monoclinic Nb2RuTe4 [C2/m]
functional: r2SCAN meta-GGA
states at the Fermi level: 0.38 per eV per atom

(100)-oriented tetragonal MoAl surface [P4/nmm], t_film = 6.4 Å
functional: HSE06 hybrid DFT
calculated band gap: 0.00 eV